Calculated properties

* tetragonal K4IrO4 (I4/m): PW91 (remark: other calculations of this phase find no net moment) magnetic moment per formula unit 3.00 μB
* 3R-tantalum disulphide: vdW-DF3-opt2 magnetic moment per formula unit 0.00 μB
* BaIrTe3 (Pnma): r2SCAN meta-GGA magnetic moment per formula unit 0.00 μB
* ZnCN2 (R-3m): r2SCAN+rVV10 magnetic moment per formula unit 0.00 μB
* cubic Co16InSi15 (Fm-3m): r2SCAN meta-GGA magnetic moment per formula unit 14.50 μB
* cubic PaPt (Pm-3m): DFT (PBE) magnetic moment per formula unit 0.00 μB
* orthorhombic ZrTi2N4 (Cmcm): r2SCAN meta-GGA magnetic moment per formula unit 0.00 μB
* orthorhombic LuCo3O6 (Cmcm): r2SCAN meta-GGA magnetic moment per formula unit 0.00 μB
* trigonal NaCoRhF6 (P312): PBEsol+U magnetic moment per formula unit 3.00 μB
* monoclinic V6W3Mo (P2_1/m): DFT (PBEsol) magnetic moment per formula unit 0.00 μB
* orthorhombic Co2Pt2NiAl5 (Amm2): HSE06 hybrid DFT (remark: another spin order may be lower) magnetic moment per formula unit 2.64 μB
* orthorhombic BiMg2CrO6 (Cmcm): r2SCAN+U magnetic moment per formula unit 1.0 μB
* orthorhombic PtGe4 (Ccce): r2SCAN meta-GGA magnetic moment per formula unit 0.00 μB
* hexagonal MoReS4 (P-6m2): rev-vdW-DF2 magnetic moment per formula unit 0.29 μB
* orthorhombic UP2O7 (Pna2_1): r2SCAN+U magnetic moment per formula unit 0.00 μB
* CdZnS2 (P-4m2): r2SCAN+rVV10 magnetic moment per formula unit 0.00 μB
* rhombohedral Er2ScNi2 (R-3): r2SCAN meta-GGA (remark: 4f moments left out) magnetic moment per formula unit 0.00 μB
* RhSiSb (P21/c): r2SCAN+rVV10 magnetic moment per formula unit 0.00 μB
* Ta5VCrGa (Pmm2): DFT (PBEsol) (remark: another spin order may be lower) magnetic moment per formula unit 0.57 μB
* hexagonal CoIn (P6/mmm): HSE06 hybrid DFT magnetic moment per formula unit 1.70 μB
* orthorhombic Ti3V3Pd2 (Pmm2): r2SCAN meta-GGA magnetic moment per formula unit 0.00 μB
* B2 caesium chloride: r2SCAN+rVV10 magnetic moment per formula unit 0.00 μB
* trigonal KAlTiO4 (P-3): r2SCAN meta-GGA magnetic moment per formula unit 0.00 μB
* hexagonal K3Th2Cl9 (P6_3/mmc): r2SCAN+rVV10 magnetic moment per formula unit 0.00 μB
* orthorhombic UPt2 (Cmcm): r2SCAN meta-GGA magnetic moment per formula unit 0.00 μB
* cubic trimanganese silicide (Pm-3n): OFR2 (remark: other calculations of this phase find no net moment) magnetic moment per formula unit 2.23 μB
* BiSb3S6 (Pmc21): r2SCAN+rVV10 magnetic moment per formula unit 0.00 μB
* monoclinic dimercury sulfate (P2/c): r2SCAN+rVV10 magnetic moment per formula unit 0.00 μB
* monoclinic Ca2AlTaO6 (P2_1/c): HSE06 hybrid DFT magnetic moment per formula unit 0.00 μB
* Y3MgN (Cmcm): r2SCAN+rVV10 magnetic moment per formula unit 0.8 μB
* RbKMnF4 (I4mm): r2SCAN meta-GGA (remark: other calculations of this phase find no net moment) magnetic moment per formula unit 5.00 μB
* monoclinic NbMo3Co4Si4 (Cm): r2SCAN meta-GGA magnetic moment per formula unit 0.00 μB